Simulation summary

At the r2SCAN level, cubic Fe7Mn [Fm-3m] shows a magnetic moment of 23.42 μB/formula unit.
According to r2SCAN+rVV10, Tl2ScInS4 [P-3m1] has a M_tot of 0.00 μB per formula unit.
According to r2SCAN+rVV10, orthorhombic TiMg4Na [Pmma] has a magnetic moment of 0.00 μB per formula unit.
According to N12, Sc2ZrCo3 [P4/mmm] (remark: doubtful; another spin order may be lower) has a magnetic moment of 0.63 μB per formula unit.
At the r2SCAN level, rhombohedral Gd2H4S [R-3m] shows a total magnetic moment per formula unit of 0.00 μB.
At the r2SCAN level, Sc4Nb2C5 [P-3m1] (remark: the magnetic order is undecided) shows a magnetic moment of 0.40 μB/formula unit.
At the r2SCAN+rVV10 level, monoclinic DyLiTe2 [P2/m] (remark: 4f moments left out) shows a magnetic moment of 0.00 μB/formula unit.
According to r2SCAN+rVV10, monoclinic Ru11RhO48 [C2] (remark: the magnetic order is undecided) has a net magnetic moment of 1.00 μB/formula unit.
At the r2SCAN level, tetragonal ScDySb [P4/nmm] (remark: 4f moments left out; the magnetic order is undecided) shows a net magnetic moment of 0.34 μB/formula unit.
According to r2SCAN, tetragonal ReBaO4Cl [I-4] has a total magnetic moment of 0.00 μB per formula unit.
According to HSE06, zincblende BAs has a magnetic moment of 0.00 μB per formula unit.
At the r2SCAN level, CaGaC3 [P6/mmm] shows a total spin moment of 0.00 μB/formula unit.